formula; symmetry; theory; energy above hull [meV/atom]; cohesive energy [eV/atom]; states at Fermi level [per eV per atom]; unenhanced Sommerfeld coefficient [mJ/(mol K²)]; density [g/cm³]; formation energy with spin-orbit coupling [eV/atom]
BaZnSbI; R-3m; r²SCAN+rVV10; 101; 3.14; 0.016; 0.16; 5.21; -1.096